Computed values

crystal & symmetry & system & theory & ε$_⊥$ (normal to the (11$\bar{2}$0) plane) [%] \\
\hline
cinnabar (HgS) & P3$_2$21, No. 154 & +1.6% biaxial strain in the (11-20) plane & r2SCAN+D3(BJ) & -1.000 \\
Ga$_4$AlInN$_6$ & R3, No. 146 & +1% biaxial strain in the (11-20) plane & HSE06 & -0.703 \\